First-principles data

We ran r2SCAN meta-GGA on Mn$_{2}$Rh$_{9}$Zn (P4/mmm, No. 123) and found that its energy above hull is 48 meV/atom, its cohesive energy is 4.93 eV/atom, its states at Fermi level is 1.04 per eV per atom, its unenhanced Sommerfeld coefficient is 29.3 mJ/(mol K²) and its density is 11.14 g/cm³.